DFT results

At the r2SCAN+rVV10 level, CsKZnI4 (P21/m) shows a magnitude of C<sub>Q</sub>(K) of 1.18 MHz, a K NQR frequency ν<sub>NQR</sub> (highest line) of 0.647 MHz, an EFG tensor eigenvalue V<sub>zz</sub> for Zn of -0.40 ×10²¹ V/m², a η<sub>Q</sub>(Zn) of 0.81, a magnitude of C<sub>Q</sub>(Zn) of 1.18 MHz and a Zn NQR frequency ν<sub>NQR</sub> (highest line) of 0.321 MHz.
According to r2SCAN+rVV10, monoclinic C<sub>5</sub>H<sub>3</sub>ClCuNS (#14) has a magnitude of C<sub>Q</sub>(N) of 2.98 MHz, a N NQR frequency ν<sub>NQR</sub> (highest line) of 2.35 MHz, an EFG tensor eigenvalue V<sub>zz</sub> for S of 18.4 ×10²¹ V/m², a η<sub>Q</sub>(S) of 0.43, a magnitude of C<sub>Q</sub>(S) of 30.9 MHz and a S NQR frequency ν<sub>NQR</sub> (highest line) of 15.9 MHz.